Simulation summary

Formula; Space group; Theory; Highest principal refractive index n_max (532 nm)
Sr4LaO(BO3)3; Cm; r²SCAN with the gap of HSE06, with independent particles; 1.74